{"compound": "CaSi2 (calcium disilicide)", "space_group": "I4/mmm, No. 139", "method": "DFT (PBE)", "remark": "doubtful: the cell is unstable against strain in DFT", "C11 [GPa]": 54.65, "C12 [GPa]": 20.64, "C13 [GPa]": -0.11, "C33 [GPa]": 152.7, "C44 [GPa]": -22.75}
{"compound": "Nb-Ru-Ta compound NbRu2Ta", "space_group": "Fm-3m, No. 225", "method": "PET-OMAD-S (machine-learned potential)", "remark": "doubtful: the cell is unstable against strain in DFT", "C11 [GPa]": 246.9, "C12 [GPa]": 249.6, "C44 [GPa]": 74.22}